First-principles data

Sc6Hf2N7 (P4332, #212); DFT-r2SCAN; volume of the conventional unit cell: 735.6 Å³; number of formula units Z: 4
Ni3S (Cmcm, #63); BEEF-vdW; unit cell volume: 194.0 Å³; number of formula units Z: 4; volume per atom: 12.12 Å³
LaYNi3 (R-3m, #166); DFT-PBE; unit cell volume (hexagonal axes, Z = 6): 629.7 Å³; volume per atom: 20.99 Å³
RbLaIn2Br6 (R3, #146); DFT-r2SCAN; cell volume V (hexagonal axes): 1243 Å³; number of formula units Z: 3